Calculated properties

When Cu2SO3 (space group P21/c) is calculated with PBEsol, the volume of the conventional unit cell (24 atoms) is 268.4 Å³.
When U2Fe3IrP4 (space group P-4m2) is calculated with r2SCAN, the volume of the conventional unit cell is 142.6 Å³, the number of formula units Z is 1 and the volume per atom is 14.26 Å³.
When TaNb₃N₄ (space group C2/m) is calculated with PBEsol, the volume of the conventional unit cell (16 atoms) is 168.5 Å³.
When TaNbCo₆ (space group Pmm2) is calculated with r2SCAN, the volume of the conventional unit cell is 99.36 Å³ and the number of formula units Z is 1.
We ran r2SCAN on Sc₃Ir₂Pd (space group P4/mmm) and found that its volume of the conventional unit cell (Z = 1) is 102.0 Å³.
When Al₃As₂Sb (space group P3m1) is calculated with r2SCAN, the volume of the conventional unit cell (6 atoms) is 149.9 Å³.
We ran r2SCAN on Mg5B4 (space group P-3m1) and found that its volume of the conventional unit cell is 122.9 Å³ and its number of formula units Z is 1.
We ran SCAN0 on NaLiSeO₄ (space group I4̄) and found that its volume of the conventional unit cell (14 atoms) is 201.5 Å³ and its volume per atom is 14.40 Å³.
We ran MACE-MPA-0 (machine-learned potential) on La6CN2 (space group P-1) (remark: doubtful) and found that its volume of the conventional unit cell is 239.2 Å³, its number of formula units Z is 1 and its volume per atom is 26.57 Å³.
When MnCoFe6 (space group Pmm2) is calculated with MACE-MPA-0 (machine-learned potential), the volume of the conventional unit cell (8 atoms) is 87.68 Å³.
We ran HSE06 on MnCo2Al3 (space group P4/mmm) (remark: doubtful) and found that its volume of the conventional unit cell is 78.66 Å³ and its number of atoms in the cell is 6.
When TiAlRu (space group Pmma) is calculated with r2SCAN, the volume of the conventional unit cell (24 atoms) is 360.3 Å³ and the volume per atom is 15.01 Å³.
When K₂ScSbTeS₃ (space group Pm) is calculated with SevenNet-0+D3(BJ) (machine-learned potential), the volume of the conventional unit cell is 209.2 Å³, the number of formula units Z is 1 and the volume per atom is 26.15 Å³.
We ran PBEsol on Pd₃In (space group Pm3̄m) and found that its volume of the conventional unit cell (Z = 1) is 62.57 Å³.
When InGa₅NP₄As (space group R3) is calculated with r2SCAN, the volume of the conventional unit cell (hexagonal axes, 36 atoms) is 709.6 Å³.
We ran r²SCAN+D4 on BiI₃ (space group Pnma) and found that its volume of the conventional unit cell (16 atoms) is 673.9 Å³.
When Y₄AsPS₃ (space group P6̄m2) is calculated with LDA, the volume of the conventional unit cell (9 atoms) is 211.8 Å³.
We ran r²SCAN+rVV10 on CoSbS₄ (space group C2/m) and found that its volume of the conventional unit cell is 236.1 Å³ and its number of atoms in the cell is 12.
We ran r²SCAN+rVV10 on Mn(C₄H₄N₂)₂(SeCN)₂ (space group C2/m) and found that its volume of the conventional unit cell is 671.2 Å³ and its number of atoms in the cell is 54.
We ran PBEsol on CsTe₂O₆ (space group R3̄m) and found that its volume of the conventional unit cell (hexagonal axes) is 855.9 Å³ and its number of atoms in the cell is 54.
We ran MACE-MPA-0 (machine-learned potential) on Ca₃AlAsO₃ (space group P6₃/mmc) and found that its volume of the conventional unit cell is 316.8 Å³, its number of formula units Z is 2 and its volume per atom is 19.80 Å³.
When Li₂TlAsI₆ (space group R3̄) is calculated with r²SCAN+SOC, the volume of the conventional unit cell (hexagonal axes, Z = 3) is 1137 Å³.
We ran r2SCAN on CsLiTe (space group Pnma) and found that its volume of the conventional unit cell is 483.1 Å³ and its number of formula units Z is 4.
We ran r2SCAN on BiCd₂O₂(AsO₄) (space group Cmc2₁) and found that its volume of the conventional unit cell (40 atoms) is 566.4 Å³.